{"compound": "Cu2Pd4AuSn", "space_group": "No. 38", "method": "PET-MAD-S 1.6 (machine-learned potential)", "unit cell volume [Å³]": 242.3, "number of atoms in the cell": 16}
{"compound": "IrPd3In4", "space_group": "P4/mmm", "method": "MACE-MPA-0 (machine-learned potential)", "remark": "doubtful: it relaxed to a cell whose proportions differ from the given one's by over 8%", "unit cell volume [Å³]": 141.1, "number of atoms in the cell": 8, "volume per atom [Å³]": 17.64}
{"compound": "Zr2NiCo3", "space_group": "R-3m", "method": "PBE", "unit cell volume (hexagonal axes) [Å³]": 247.9, "number of atoms in the cell": 18}
{"compound": "MgRhNiIn", "space_group": "No. 216", "method": "HSE06", "unit cell volume [Å³]": 239.9, "number of atoms in the cell": 16, "volume per atom [Å³]": 14.99}
{"compound": "In4BiAs2Sb", "space_group": "No. 5", "method": "PBEsol", "unit cell volume [Å³]": 1542, "number of formula units Z": 6, "volume per atom [Å³]": 32.13}
{"compound": "Ti6Ga2B", "space_group": "No. 189", "method": "r2SCAN", "unit cell volume (9 atoms) [Å³]": 137.1}
{"compound": "silver(II,III) oxide", "space_group": "No. 14", "method": "PBEsol", "unit cell volume (Z = 2) [Å³]": 180.2}
{"compound": "rhombohedral BTO", "method": "PBEsol", "unit cell volume (hexagonal axes, 15 atoms) [Å³]": 192.8, "volume per atom [Å³]": 12.85}